DFT results

LaIr2SnP (P4/nmm) was studied in r²SCAN, where its density of states at the Fermi level with spin-orbit coupling equals 0.33 per eV per atom.